Simulation summary

Ba3Nd8CdPd4O20 (I4, No. 79) | r2SCAN | volume of the conventional unit cell 1080 Å³ | number of formula units Z 2 | volume per atom 15.00 Å³
TaV2N3 (P4/mmm, No. 123) | HSE06 | unit cell volume 64.84 Å³ | number of formula units Z 1
K2SeI4 (I4/mmm) | LDA | unit-cell volume (Z = 2) 533.1 Å³ | volume per atom 38.08 Å³
Al2MoO6 (P42/mnm, No. 136) | r2SCAN | unit cell volume 172.6 Å³ | number of formula units Z 2 | volume per atom 9.590 Å³